When a La substitutional on Hg in HgCdS2 (space group Pmn21, No. 31) is calculated with r²SCAN+rVV10 with HSE06 band edges, the (+1/0) charge transition level above the VBM is 1.23 eV and the (+1/0) charge transition level below the CBM is 0.01 eV.
When In on the Se site in In2TeSe4 (space group I4/m, No. 87) is calculated with HSE06, the (+3/+2) charge transition level above the VBM is 0.72 eV, the (+3/+2) charge transition level below the CBM is 1.33 eV, the (+2/+1) charge transition level above the VBM is 0.75 eV, the (+2/+1) charge transition level below the CBM is 1.30 eV, the (+1/0) charge transition level above the VBM is 1.34 eV and the (+1/0) charge transition level below the CBM is 0.71 eV.